rock-salt ScSe, under uniaxial strain of +1.5% in the [110] direction, other dimensions fixed by SevenNet-l3i5 (machine-learned potential) → E(ε) − E(0) 1.699 meV per atom, uniaxial normal stress (compression negative) 1.742 GPa
shandite-type Ni3Sn2S2 (R-3m), +2.4% uniaxial strain along [0001] by MACE-MPA-0 (machine-learned potential) → E(ε) − E(0) 2.888 meV per atom, uniaxial normal stress (compression negative) 2.273 GPa